CdCaTl<sub>2</sub>F<sub>6</sub> (#123) was studied in r2SCAN, where its field gradient Vzz (Cd) equals -2.13 ×10²¹ V/m² and its field gradient's asymmetry (Cd) equals 0.00.

MnBi<sub>2</sub>Te<sub>4</sub> (#12) was studied in r2SCAN+rVV10, where its electron density of states mass equals 1.7 m_e, its effective density of conduction states at 300 K equals 5.6e+19 per cm³, its distance to the next conduction band of its spin equals 0.00 eV, its hole mass equals 0.97 m_e, its hole density of states mass equals 2.5 m_e and its effective density of valence states at 300 K equals 9.9e+19 per cm³.

Within PBEsol, SnY<sub>2</sub>MgN<sub>4</sub> (#121) is found to have a calculated smallest direct gap of 1.737 eV.

Within r2SCAN, InBa (#139) is found to have a nearest neighbours (In–In) of 3.11 Å, a nearest neighbours (Ba–Ba) of 3.53 Å and a nearest neighbours (Ba–In) of 3.65 Å.

PbSnTe2 (P1) was studied in HSE06, where its calculated band gap equals 0.60 eV.

Within HSE06, AgWNbTi (#47) (lattice fixed to that of TiNbWRu) is found to have a density of states within about 0.2 eV of the Fermi level of 0.685 states/eV per atom and a mean Fermi velocity of 4.522 10⁵ m/s.

Within r2SCAN+rVV10, AgFr<sub>5</sub>PoO<sub>2</sub> (#123) is found to have a formation energy of -1.03 eV per atom.

Within r2SCAN with HSE06 band edges, a substitutional lanthanum impurity at the calcium site in dolomite (CaMgC<sub>2</sub>O<sub>6</sub>) is found to have a zero phonon line (hole capture at charge 0) of 5.57 eV, a relaxation energy (hole capture at charge 0) of 2.20 eV, a mean phonon energy (hole capture at charge 0) of 98 meV, a classical barrier to nonradiative capture (hole capture at charge 0) of 1.29 eV, an emission peak if radiative (hole capture at charge 0) of 3.37 eV and an emission width at 300 K (hole capture at charge 0) of 1.12 eV.

Sr3Sc2MoO9 (C2/m) was studied in r2SCAN, where its field gradient Vzz (Mo) equals 2.77 ×10²¹ V/m², its field gradient's asymmetry (Mo) equals 0.72, its quadrupole coupling size (Mo) equals 1.47 MHz and its highest NQR line (Mo) equals 0.409 MHz.

SrBiO2I (Cmcm) was studied in rev-vdW-DF2, where its calculated band gap equals 2.82 eV.

orthorhombic TiGd<sub>2</sub>O<sub>5</sub> (300 K) was studied in r2SCAN, where its median free path (heat carriers) equals 73 nm, its median speed (heat carriers) equals 2.9 km/s and its median lifetime (heat carriers) equals 23 ps.

Ga<sub>4</sub>Pt<sub>3</sub>NiLa<sub>2</sub> (#115) was studied in r2SCAN, where its states at Fermi level with spin-orbit coupling equals 0.64 per eV per atom.

Sm2(CN2)3 (C2/m) (at 600 K) was studied in r2SCAN, where its isochoric heat capacity equals 2.51 MJ/(m³ K) and its heat capacity weighted anharmonic linewidth percent of frequency equals 5.3.

Within HSE06, Sb<sub>i</sub> migration in wurtzite AlN (singly negative) (remark: r2SCAN's barrier changed by +0.52 eV from the smaller supercell to the larger, so it may not be converged in the cell's size) is found to have a migration barrier (within the (0 0 1) plane) of 2.21 eV.

InCuPr (#189) was studied in r2SCAN, where its superconducting temperature at other mu star without 4f moments (0.10) equals 0.64 K and its superconducting temperature at other mu star without 4f moments (0.16) equals 0.11 K.

TaSiSb (#129) was studied in HSE06, where its density of states within about 0.2 eV of the Fermi level equals 0.156 states/eV per atom.